Computed values

We ran HSE06 on Cs₂BaSn₂Te₄ (cesium barium tin telluride) (space group C2/m) and found that its volume of the conventional unit cell (Z = 2) is 779.7 Å³.
We ran PBEsol on the Mo-Ir compound MoIr (space group R3̄m) and found that its cell volume V (hexagonal axes, 6 atoms) is 87.68 Å³.
When InSnSe3 (space group P-1) is calculated with PET-OMat-S (machine-learned potential), the volume of the conventional unit cell (Z = 2) is 300.5 Å³.
When scheelite-type VYO₄ is calculated with PBEsol, the unit-cell volume is 279.2 Å³ and the number of formula units Z is 4.
When Sc5C (space group R-3m) is calculated with r²SCAN, the cell volume (hexagonal axes) is 390.1 Å³, the number of formula units Z is 3 and the volume per atom is 21.67 Å³.
When Ho2O3 (space group P-3m1) is calculated with r2SCAN-L (remark: not the ground state), the volume of the unit cell (5 atoms) is 67.35 Å³ and the volume per atom is 13.47 Å³.
We ran SevenNet-l3i5 (machine-learned potential) on the Nb-W-Mo compound Nb₂W₂Mo (space group C2/m) and found that its conventional cell volume (10 atoms) is 169.1 Å³.
When Ga3Al2NSb4 (space group R3m) is calculated with r²SCAN, the cell volume (hexagonal axes) is 771.1 Å³, the number of atoms in the cell is 30 and the volume per atom is 25.70 Å³.
We ran PET-MAD-S 1.6+D3(BJ) (machine-learned potential) on Pt₂HfS₃Se₃ (space group P3m1) and found that its cell volume V is 189.0 Å³ and its number of formula units Z is 1.
We ran HSE06 on oxyapatite Sr₁₀O₂₅P₆ and found that its volume of the unit cell is 608.4 Å³ and its number of atoms in the cell is 41.
When the Sc-Pt-Ag-Al compound ScPtAgAl (space group F4̄3m) is calculated with r²SCAN, the unit-cell volume (16 atoms) is 266.9 Å³.
We ran B3LYP on Ca₂CuO₃ (calcium copper oxide) (space group Immm) and found that its cell volume (Z = 2) is 154.0 Å³ and its volume per atom is 12.83 Å³.